Computed values

AlRu₂Nb [Fm-3m], Mo dopant on an Al site (Mo_Al), on 1 of 8 sublattice sites | DFT-r2SCAN | substitutional energy: 3.4 eV
BiLaTe [P4/nmm], Se dopant on a Te site (Se_Te), on 1 of 8 sublattice sites | TM (remark: doubtful: it includes the strain energy of another functional's geometry) | substitutional energy: -0.5 eV
LiRbCl₂ [Cmcm], Se dopant on a Cl site (Se_Cl) (4-fold site), on 1 of 24 sublattice sites | DFT (LDA) (remark: doubtful: it includes the strain energy of another functional's geometry) | substitutional energy: 3.7 eV
Zr₂ScBa₃O₉ [P-3m1], Ca dopant on a Ba site (Ca_Ba) (site 2 of 2), on 1 of 6 sublattice sites | DFT-r2SCAN | substitutional energy: 0.8 eV
In₂Ag₃Au [P3m1], Hg dopant on an Ag site (Hg_Ag) (site 4 of 6), on 1 of 24 sublattice sites | r2SCAN+SOC (remark: doubtful: it includes the strain energy of another functional's geometry) | substitutional energy: 0.0 eV
AlLa₃BeS₇ [P6₃], Sn dopant on an Al site (Sn_Al), on 1 of 4 sublattice sites | DFT-HSE06 | substitutional energy: 3.2 eV
In₇Te₁₀ [R32], Cu dopant on a Te site (Cu_Te) (site 4 of 5), on 1 of 20 sublattice sites | r2SCAN+SOC (remark: doubtful: it includes the strain energy of another functional's geometry) | substitutional energy: 3.0 eV
Al₄Nb₂Y [I4/mmm], Ta dopant on a Nb site (Ta_Nb), on 1 of 8 sublattice sites | OFR2 (remark: doubtful: it includes the strain energy of another functional's geometry) | substitutional energy: 0.2 eV
Cd2Zn4SeTe5 [P1], B substituting for Zn (site 1 of 4), 1 in 8 | PET-MAD-S 1.6 (machine-learned potential) | substitutional energy: 3.0 eV
W₂VSi₆ [I4/mmm], Ta dopant on a vanadium site (Ta_V), on 1 of 4 sublattice sites | MACE-MPA-0 (machine-learned potential) | substitutional energy: 0.2 eV
Cd6SeTe5 [P1], I substituting for Se, 1 in 4 | DFT-HSE06 (remark: doubtful: it includes the strain energy of another functional's geometry) | substitutional energy: 1.3 eV
Sn₇Ru₅ [I4mm], Si dopant on a Sn site (Si_Sn) (site 3 of 3), on 1 of 21 sublattice sites | DFT-HSE06 (remark: doubtful: it includes the strain energy of another functional's geometry) | substitutional energy: -0.1 eV
InPt₇ [Fm-3m], Ga dopant on an In site (Ga_In), on 1 of 8 sublattice sites | r2SCAN+SOC (remark: doubtful: it includes the strain energy of another functional's geometry) | substitutional energy: -0.1 eV
beta-AuTi₃, Ni dopant on a Ti site (Ni_Ti), on 1 of 24 sublattice sites | rev-vdW-DF2 (remark: doubtful: it includes the strain energy of another functional's geometry) | substitutional energy: 0.3 eV
Sn5O6 [P21/c], Se substituting for O (site 2 of 3), 1 in 24 | DFT-HSE06 (remark: doubtful: it includes the strain energy of another functional's geometry) | substitutional energy: 3.0 eV
IrNb [P4/mmm], Mo dopant on an Ir site (Mo_Ir), on 1 of 16 sublattice sites | DFT-HSE06 (remark: doubtful: it includes the strain energy of another functional's geometry) | substitutional energy: 1.9 eV
Al₄As₃Sb [Cm], S dopant on an As site (S_As) (site 3 of 4), on 1 of 12 sublattice sites | MACE-MPA-0 (machine-learned potential) | substitutional energy: -0.4 eV
Sc3CoAl5 [Amm2], Ir substituting for Co, 1 in 4 | DFT-PBEsol | substitutional energy: -1.1 eV
ZnCoRuTa [F-43m], Pt dopant on a Ru site (Pt_Ru), on 1 of 8 sublattice sites | DFT-r2SCAN | substitutional energy: 0.1 eV
chalcopyrite ZnSnAs2 [I-42d], Mn substituting for Sn, 1 in 10 | DFT-r2SCAN (remark: doubtful: it includes the strain energy of another functional's geometry) | substitutional energy: 0.8 eV
Pd7Au [Fm-3m], Co substituting for Pd (next to 2 Au and 10 Pd), 1 in 28 | DFT-PBEsol (remark: doubtful) | substitutional energy: 0.2 eV
SiN₂ [Pa-3], Pt dopant on a Si site (Pt_Si), on 1 of 8 sublattice sites | DFT-HSE06 | substitutional energy: 4.4 eV
In3GaAs3Sb [Pmm2], Ge substituting for As (next to 2 Ga and 2 In), 1 in 12 | PET-OMAD-S (machine-learned potential) | substitutional energy: 0.8 eV
WN [Pm-3m], O dopant on a N site (O_N), on 1 of 12 sublattice sites | rMS-RPBEl (remark: doubtful: it includes the strain energy of another functional's geometry) | substitutional energy: -2.0 eV